Calculated properties

Compound & Symmetry & Theory & Result \\
\hline
zinc-blende BePo & F-43m & DFT (r2SCAN) & dimensionless Fröhlich coupling strength for electrons 0.163; electron polaron binding energy 9.3 meV; polaron mass for electrons 0.37 m₀; hole–LO-phonon Fröhlich coupling α$_{h}$ 0.162; polaron binding energy E$_{p}$ (holes) 9.3 meV; polaron mass for holes 0.40 m₀ \\
trigonal Ge$_{2}$NiCl$_{6}$ & P$\bar{3}$ & rVV10 & bulk elastic modulus 20 GPa \\